* CaAg2GeSe4 (I222): r²SCAN + SOC (remark: The undoped crystal's own electrons and holes change the coefficient by 10 μV/K or more up to 10¹⁸ per cm³ at 300 K, up to 10¹⁹ at 600 K and up to 10¹⁹ at 900 K, and the second set's often at heavier doping and lower temperature too. Those values hang on the gap, and on giving electrons and holes the same relaxation time. r2SCAN usually makes a gap too narrow. HSE06 gives these bands a gap of 0.63 eV) σ/τ at zero doping and T = 300 K 0.028 ×10¹⁸ per Ω m s, σ/τ at zero doping and T = 600 K 0.51 ×10¹⁸ per Ω m s, σ/τ at zero doping and T = 900 K 1.7 ×10¹⁸ per Ω m s
* ordered GaSb0.75As0.25 (I-42m): HSE06 + SOC σ/τ at zero doping and T = 600 K 0.0030 ×10¹⁸ per Ω m s, σ/τ at zero doping and T = 900 K 0.064 ×10¹⁸ per Ω m s